Computed values

compound & system & functional & (+1/0) thermodynamic transition level above the valence band edge [eV] & (0/−1) thermodynamic transition level above the valence band edge [eV] \\
\hline
cassiterite (tin dioxide) & Ta$_{\mathrm{Sn}}$-Zn$_{\mathrm{Sn}}$ pair & PBE0 & 0.82 & 1.29 \\